First-principles data

* P-6m2 WN(10-10) on P42/nmc ZrO2(100), fit 4: r2SCAN+rVV10 (remark: this method failed a lab check: work of separation) work of separation 1.24 J/m^2
* C₇H₁₄O₂Cl₂ (P1): r2SCAN+rVV10 elastic stiffness C11 32.6 GPa, elastic stiffness C12 6.7 GPa, elastic stiffness C13 11.8 GPa, elastic stiffness C22 19.6 GPa, elastic stiffness C23 14.3 GPa, elastic stiffness C33 43.2 GPa
* Cu₄Na₂S₃ (C2/m), conduction-band electrons: r2SCAN with spin–orbit coupling (remark: The undoped crystal's own electrons and holes change the coefficient by 10 μV/K or more up to 10¹⁸ per cm³ at 300 K, up to 10²⁰ at 600 K and up to 10²⁰ at 900 K, and the second set's often at heavier doping and lower temperature too. Those values, of which some even have their sign reversed, hang on the gap, and on giving electrons and holes the same relaxation time. r2SCAN usually makes a gap too narrow. HSE06 gives these bands a gap of 0.78 eV) maximum power factor divided by relaxation time at 300 K with a Seebeck coefficient magnitude of at least 100 μV/K 2.8 ×10¹⁰ W/(m K² s)
* BiTeV (Pmn2₁): r²SCAN (remark: not the ground state) formation energy per atom -0.22 eV/atom
* Au2InSbSe4 (P1): r2SCAN+rVV10 B0 23 GPa
* Al₄La₃Sn₂ (P6̄2m): r²SCAN formation energy per atom -0.58 eV/atom
* AgYZn (P6₃/mmc): r²SCAN average volume per atom 21.0 Å³/atom
* Gd4OsCl4 (C2/c): r2SCAN+rVV10 Gd–Cl nearest-neighbor distance 2.83 Å, Gd–Os nearest-neighbor distance 2.90 Å
* PScY (I4/mmm): r²SCAN interband contribution to ε2 at 3 eV 10, interband contribution to ε2 at 5 eV 9.9
* Nb₂S₄V (P3̄1m): r2SCAN+rVV10 crystal density 5.10 g/cc, energy relative to the most stable decomposition products 11 meV/atom, cohesive energy per atom 5.78 eV/atom
* CrTi₂Zn (P4/mmm): PBEsol+DMFT long-time d-shell moment in the paramagnet (maximum over sites) 0.336 μ_B, largest instantaneous d-shell magnetic moment 1.964 μ_B, quasi-particle mass in units of the bare band mass 1.232
* ordered Ga₀.₈₇₅Al₀.₁₂₅S (P3m1), +1% uniaxial strain along [11-20]: PET-MAD-S 1.6+D3(BJ) (machine-learned potential) lowest zone-centre optic mode frequency (negative when imaginary) 15.07 cm^-1